According to r²SCAN+SOC, valence-band holes in double perovskite Sr2MgMoO6 [I4/m] has a Seebeck coefficient (1e+18 cm⁻³ doping, 600 K) of 812 μV K⁻¹, a Seebeck coefficient (1e+19 cm⁻³ doping, 600 K) of 613 μV K⁻¹, a Seebeck coefficient (1e+20 cm⁻³ doping, 600 K) of 415 μV K⁻¹ and a Seebeck coefficient (1e+21 cm⁻³ doping, 600 K) of 219 μV K⁻¹.
According to HSE06+SOC, conduction electrons in monoclinic Tl2Te3 [C2/c] has a Seebeck coefficient (1e+18 cm⁻³ doping, 600 K) of -507 μV K⁻¹, a Seebeck coefficient (1e+19 cm⁻³ doping, 600 K) of -317 μV K⁻¹, a Seebeck coefficient (1e+20 cm⁻³ doping, 600 K) of -167 μV K⁻¹ and a Seebeck coefficient (1e+21 cm⁻³ doping, 600 K) of -57 μV K⁻¹.
According to r²SCAN+SOC, holes in CdGa4As4S [R3m] (remark: The undoped crystal's own electrons and holes change the coefficient by 10 μV/K or more up to 10¹⁸ per cm³ at 900 K, and the second set's often at heavier doping and lower temperature too. Those values hang on the gap, and on giving electrons and holes the same relaxation time. r2SCAN usually makes a gap too narrow. HSE06 gives these bands a gap of 1.17 eV) has a Seebeck coefficient (1e+18 cm⁻³ doping, 600 K) of 484 μV K⁻¹, a Seebeck coefficient (1e+19 cm⁻³ doping, 600 K) of 293 μV K⁻¹ and a Seebeck coefficient (1e+20 cm⁻³ doping, 600 K) of 146 μV K⁻¹.
According to r²SCAN+SOC, valence-band holes in hexagonal BaGa2O4 [P6_322] (remark: The holes are so heavy that they may hop rather than move in bands, which the calculation assumes) has a Seebeck coefficient (1e+18 cm⁻³ doping, 600 K) of 887 μV K⁻¹, a Seebeck coefficient (1e+19 cm⁻³ doping, 600 K) of 689 μV K⁻¹, a Seebeck coefficient (1e+20 cm⁻³ doping, 600 K) of 491 μV K⁻¹ and a Seebeck coefficient (1e+21 cm⁻³ doping, 600 K) of 293 μV K⁻¹.
According to r²SCAN+SOC, conduction electrons in orthorhombic GaAlO3 [Pna2_1] has a Seebeck coefficient (1e+18 cm⁻³ doping, 600 K) of -449 μV K⁻¹, a Seebeck coefficient (1e+19 cm⁻³ doping, 600 K) of -255 μV K⁻¹ and a Seebeck coefficient (1e+20 cm⁻³ doping, 600 K) of -94 μV K⁻¹.
According to HSE06, valence-band holes in hexagonal LiSmGe [P-62m] has a Seebeck coefficient (1e+21 cm⁻³ doping, 600 K) of 78 μV K⁻¹.
According to r²SCAN+SOC, valence-band holes in tetragonal Na2SrP4O12 [P4/nbm] has a Seebeck coefficient (1e+18 cm⁻³ doping, 600 K) of 693 μV K⁻¹, a Seebeck coefficient (1e+19 cm⁻³ doping, 600 K) of 494 μV K⁻¹, a Seebeck coefficient (1e+20 cm⁻³ doping, 600 K) of 299 μV K⁻¹ and a Seebeck coefficient (1e+21 cm⁻³ doping, 600 K) of 124 μV K⁻¹.
According to r²SCAN+SOC, valence-band holes in monoclinic Cu2CdGeSeS3 [Cm] (remark: The undoped crystal's own electrons and holes change the coefficient by 10 μV/K or more up to 10¹⁸ per cm³ at 600 K and up to 10¹⁹ at 900 K, and the second set's often at heavier doping and lower temperature too. Those values, of which some even have their sign reversed, hang on the gap, and on giving electrons and holes the same relaxation time. r2SCAN usually makes a gap too narrow. HSE06 gives these bands a gap of 1.40 eV) has a Seebeck coefficient (1e+18 cm⁻³ doping, 600 K) of 648 μV K⁻¹, a Seebeck coefficient (1e+19 cm⁻³ doping, 600 K) of 505 μV K⁻¹, a Seebeck coefficient (1e+20 cm⁻³ doping, 600 K) of 311 μV K⁻¹ and a Seebeck coefficient (1e+21 cm⁻³ doping, 600 K) of 139 μV K⁻¹.